Calculated properties

amorphous H50C35Si15 at 1.864 g/cm³; DFT (r2SCAN) (remark: a learned potential made the glass); static dielectric constant 4.92
amorphous As23Ga23Ge21Se33; DFT (r2SCAN) (remark: a learned potential made the glass); static dielectric constant 16.587